First-principles data

TiNbZn₄ (space group F4̄3m) | PBEsol+DMFT | γ: 22.362 mJ/(mol K²)
CaCo2Sb2 (space group I4/mmm) | PBEsol+DMFT | γ: 28.930 mJ/(mol K²)
LaRuIn5 (space group P4/mmm) | PBEsol+DMFT | γ: 6.867 mJ/(mol K²)
PtCo2Ge2 (space group P4/mbm) | PBEsol+DMFT | γ: 10.855 mJ/(mol K²)
TaNb₂CrN₂(100) surface (space group P4/nmm), 4.6 Å thick film | PBEsol+DMFT | γ: 10.266 mJ/(mol K²)
Ti (space group Fddd) | PBEsol+DMFT | γ: 6.814 mJ/(mol K²) [lab value: Ti (P63/mmc): Sommerfeld coefficient = 3.3 mJ/(mol K²) (normal state)]
HfNb₃C₂N₂(010) surface (space group Cm), 6.1 Å thick film | PBEsol+DMFT | γ: 5.408 mJ/(mol K²)
CoSi (space group Pnma) | PBEsol+DMFT | γ: 4.628 mJ/(mol K²) [lab value: CoSi (P213): Sommerfeld coefficient = 1.3 mJ/(mol K²)]
Y₈Fe (space group P6̄2m) | PBEsol+DMFT | γ: 49.788 mJ/(mol K²)
NiCu4S5 (space group I-4) | PBEsol+DMFT | γ: 20.19 mJ/(mol K²)
HfTi₂Si₆ (space group C222) | PBEsol+DMFT | γ: 9.036 mJ/(mol K²)
B19 TiPt | PBEsol+DMFT | γ: 5.746 mJ/(mol K²)
VPtS₃Te (space group P3m1), in the unit cell of SnPtS₃Te | PBEsol+DMFT | γ: 55.830 mJ/(mol K²)
Ru3Ga2B2 (space group Cmmm) | PBEsol+DMFT | γ: 9.163 mJ/(mol K²)
CrAl₂ScN (space group P4/mmm), in the unit cell of CrFe₂ScN | PBEsol+DMFT | γ: 12.835 mJ/(mol K²)
CaFeSi₂ (space group Cmcm), P = 7.5 GPa | PBEsol+DMFT | γ: 10.816 mJ/(mol K²)